DFT results

formula & space group & theory & calculated band gap of the insulating spin channel [eV] \\
\hline
rhombohedral Eu₃Si₂S₈ & R-3c & r2SCAN & 3.74 \\
triclinic Eu₃UO₇ & P-1 & r2SCAN & 2.37 \\